Computed values

compound & symmetry & case & functional & result \\
\hline
NpTm3Tl3S8 & R-3m, no. 166 & - & r²SCAN+rVV10 & electron effective mass in the ab plane 2.9 m_0 \\
GeSn (12.5% Sn)/SiGe (37.5% Ge) interface on Ge0.9Sn0.1(110) & - & - & HSE06 with spin–orbit coupling & conduction band step from Ge0.875Sn0.125 to Si0.625Ge0.375 0.0180 eV; valence band step from Si0.625Ge0.375 to Ge0.875Sn0.125 0.424 eV; calculated E_g(Ge0.875Sn0.125) 0.295 eV; calculated E_g(Si0.625Ge0.375) 0.737 eV \\
ZnCdMg14O16 & P4/mmm, no. 123 & neutral Mg monovacancy, Wyckoff position 4l (0.26, 0, 0), in the Mg-rich limit & r2SCAN & ΔE_f 6.7 eV \\
HfNb2WP4 & Pmm2 & - & PBEsol & cell volume per atom 16 Å³/atom \\
PdGeSeS2 & C2/m & - & r²SCAN+rVV10 & single-crystal elastic constant C44 20.8 GPa; single-crystal elastic constant C55 3.9 GPa; single-crystal elastic constant C66 7.1 GPa; single-crystal elastic constant C15 0.9 GPa; single-crystal elastic constant C25 -0.9 GPa; single-crystal elastic constant C35 -0.8 GPa \\
Sn5Ru3Sm2 & I-43m, no. 217 & - & r2SCAN & cell volume per atom 21 Å³/atom \\
AlMo5V6 & Immm, no. 71 & - & r2SCAN & intensity reflection coefficient at 450 nm 57 %; intensity reflection coefficient at 550 nm 60 %; intensity reflection coefficient at 633 nm 63 %; intensity reflection coefficient at 650 nm 63 % \\
In2ReH5 & I4mm, no. 107 & - & r²SCAN+rVV10 & electron effective mass in the ab plane 0.41 m_0; electron effective mass along c 0.50 m_0 \\
Sc2Se3 & R-3, no. 148 & hole transport & HSE06 with spin–orbit coupling & maximum S²σ/τ at 300 K 4.6 ×10¹⁰ W/(m K² s); maximum S²σ/τ at 600 K 14 ×10¹⁰ W/(m K² s); maximum S²σ/τ at 900 K 25 ×10¹⁰ W/(m K² s) \\
ThRbTe2Cl & P21/m, no. 11 & - & HSE06 & calculated lowest direct bandgap 2.40 eV; bandgap calculated with spin–orbit coupling (SOC) 2.15 eV; calculated lowest direct bandgap including spin-orbit interaction 2.15 eV \\
CuNi3Mg2 & R-3m, no. 166 & - & r2SCAN & lightness in the CIE L*a*b* color space 83; CIELAB a* -2; b* 13; metric chroma C*_ab 13 \\
Zn4HgSTe4 & R3m, no. 160 & - & HSE06 & calculated bandgap 0.7 eV \\